Compound	Space group	Method	Result
hexagonal Ga4Zn2Sr3	P-6m2	r2SCAN meta-GGA	avg. Bader vol. (Sr) 21.1 Å^3; avg. Bader vol. (Zn) 26.2 Å^3; avg. Bader vol. (Ga) 28.8 Å^3
orthorhombic antiperovskite Ca3SiO	Pnma	r2SCAN meta-GGA	avg. Bader vol. (Ca) 14.1 Å^3; avg. Bader vol. (Si) 46.3 Å^3; avg. Bader vol. (O) 15.2 Å^3
tetragonal CuTiSiP	P4/nmm	r2SCAN meta-GGA	avg. Bader vol. (Ti) 9.7 Å^3; avg. Bader vol. (Cu) 10.8 Å^3; avg. Bader vol. (Si) 16.1 Å^3; avg. Bader vol. (P) 17.8 Å^3
RbFeBr3	C2/c	r²SCAN+U+rVV10	avg. Bader vol. (Rb) 29.2 Å^3; avg. Bader vol. (Fe) 11.5 Å^3; avg. Bader vol. (Br) 35.9 Å^3
LaAu2Zn	Pnma	r2SCAN meta-GGA	avg. Bader vol. (La) 21.7 Å^3; avg. Bader vol. (Au) 24.7 Å^3; avg. Bader vol. (Zn) 14.0 Å^3
Ti3V3Sn2	Pmm2	r2SCAN meta-GGA	avg. Bader vol. (Ti) 12.8 Å^3; avg. Bader vol. (V) 15.0 Å^3; avg. Bader vol. (Sn) 25.9 Å^3
hexagonal GaTa4GeC2	P-6m2	r2SCAN meta-GGA	avg. Bader vol. (Ta) 13.3 Å^3; avg. Bader vol. (Ga) 18.9 Å^3; avg. Bader vol. (Ge) 18.8 Å^3; avg. Bader vol. (C) 11.2 Å^3
cubic Fe21Ti2B6	Fm-3m	r2SCAN meta-GGA	avg. Bader vol. (Ti) 9.9 Å^3; avg. Bader vol. (Fe) 11.1 Å^3; avg. Bader vol. (B) 8.9 Å^3
orthorhombic Ga3Ru4Hf	Pmmm	r2SCAN meta-GGA	avg. Bader vol. (Hf) 11.6 Å^3; avg. Bader vol. (Ru) 17.1 Å^3; avg. Bader vol. (Ga) 11.6 Å^3
Mn2Pt4Zn3	C2/m	r2SCAN meta-GGA	avg. Bader vol. (Mn) 10.2 Å^3; avg. Bader vol. (Pt) 19.0 Å^3; avg. Bader vol. (Zn) 11.2 Å^3
ytterbium iron garnet (Fe5Yb3O12)	-	r²SCAN+U	avg. Bader vol. (Yb) 12.0 Å^3; avg. Bader vol. (Fe) 8.6 Å^3; avg. Bader vol. (O) 12.8 Å^3
RbLiP2O6	Fdd2	r2SCAN meta-GGA	avg. Bader vol. (Rb) 27.8 Å^3; avg. Bader vol. (Li) 3.0 Å^3; avg. Bader vol. (P) 2.9 Å^3; avg. Bader vol. (O) 17.7 Å^3
Ti3BiH	Pm-3m	r2SCAN meta-GGA	avg. Bader vol. (Ti) 13.0 Å^3; avg. Bader vol. (Bi) 29.6 Å^3; avg. Bader vol. (H) 6.1 Å^3
monoclinic WNbSeS3	Pm	r²SCAN+rVV10	avg. Bader vol. (Nb) 12.3 Å^3; avg. Bader vol. (W) 13.7 Å^3; avg. Bader vol. (Se) 24.0 Å^3; avg. Bader vol. (S) 22.2 Å^3
cubic Rh4Ba3Ge4	I-43m	r2SCAN meta-GGA	avg. Bader vol. (Ba) 25.3 Å^3; avg. Bader vol. (Rh) 20.7 Å^3; avg. Bader vol. (Ge) 21.4 Å^3
rhombohedral Cu3Li2KAs2	R-3m	r2SCAN meta-GGA	avg. Bader vol. (K) 21.5 Å^3; avg. Bader vol. (Li) 4.3 Å^3; avg. Bader vol. (Cu) 17.1 Å^3; avg. Bader vol. (As) 38.5 Å^3